Computed values

With r2SCAN with spin–orbit coupling, we obtain for Sr2Zn2Sb2O (P63/mmc) (remark: The undoped crystal's own electrons and holes change the coefficient by 10 μV/K or more up to 10¹⁸ per cm³ at 900 K, and the second set's often at heavier doping and lower temperature too. Those values hang on the gap, and on giving electrons and holes the same relaxation time. r2SCAN usually makes a gap too narrow. HSE06 gives these bands a gap of 0.94 eV) a Seebeck coefficient along a at zero doping and T = 600 K of 16 μV/K and a Seebeck coefficient along a at zero doping and T = 900 K of -48 μV/K.